First-principles data

yttrium scandate (YScO3) (Pmn21)
functional: r²SCAN
volume of the unit cell: 233.1 Å³
number of atoms in the cell: 20
volume per atom: 11.66 Å³

Si5P3H (R3m)
functional: r²SCAN
unit cell volume (hexagonal axes): 1115 Å³
number of atoms in the cell: 54
volume per atom: 20.64 Å³

In5Al3As8 (R3m)
functional: PET-MAD-S 1.6 (machine-learned potential)
conventional cell volume (hexagonal axes): 1261 Å³
number of formula units Z: 3

TmFeGe (Pmc21)
functional: GGA-PBE
unit cell volume (Z = 4): 214.4 Å³

columbite calcium metaniobate
functional: r2SCAN+D4
unit cell volume: 448.6 Å³
number of formula units Z: 4

ScIr2B2 (I4/mmm)
functional: r²SCAN
unit cell volume: 123.1 Å³
number of atoms in the cell: 10

Ba2SbH (P4/nmm)
functional: r2SCAN+rVV10
volume of the unit cell (Z = 2): 253.4 Å³

zirconium triiodide (ZrI3) (Pmmn)
functional: BEEF-vdW
unit cell volume: 710.7 Å³
number of formula units Z: 4

WAs2 (C2/m)
functional: GGA-PBEsol
unit-cell volume: 200.8 Å³
number of formula units Z: 4

KBC (P63/mmc)
functional: r2SCAN+D3(BJ)
unit cell volume: 68.10 Å³
number of atoms in the cell: 6

CdBi2 (P6/mmm)
functional: GGA-PBE
cell volume V: 91.95 Å³
number of atoms in the cell: 3

Li5(CN2)N (P-6m2)
functional: r²SCAN
cell volume (9 atoms): 87.21 Å³

Ge3Si (Cm)
functional: GGA-PBE
volume of the conventional unit cell: 549.0 Å³
number of formula units Z: 6
volume per atom: 22.88 Å³

CsRbMgPb (Ama2)
functional: r²SCAN
unit cell volume: 749.1 Å³
number of formula units Z: 4
volume per atom: 46.82 Å³

KMnFeS3 (C2221)
functional: r²SCAN
unit-cell volume (24 atoms): 634.6 Å³

BiSb3As4Te4 (Cm)
functional: r2SCAN+D3(BJ)
cell volume: 731.6 Å³
number of atoms in the cell: 24